Calculated properties

- RhSi2 (Fm-3m): anisotropic Eliashberg theory in PBEsol superconducting temperature by anisotropic Eliashberg theory 4.3 K